Simulation summary

When tetragonal MgNiAu2 (I-4m2, No. 119) is calculated with r²SCAN, the volume of the conventional unit cell (Z = 2) is 123.1 Å³ and the volume per atom is 15.39 Å³.
We ran GGA-PBEsol on tetragonal Rh2Fe3 (I4/mmm, No. 139) and found that its volume of the conventional unit cell (Z = 2) is 126.5 Å³.
When cubic YTh3 (Pm-3m, No. 221) is calculated with PET-MAD-S 1.6 (machine-learned potential), the volume of the conventional unit cell is 127.2 Å³, the number of atoms in the cell is 4 and the volume per atom is 31.79 Å³.
When chalcopyrite CuAlS2 (I-42d, No. 122) is calculated with r²SCAN, the volume of the conventional unit cell (Z = 4) is 293.9 Å³ and the volume per atom is 18.37 Å³.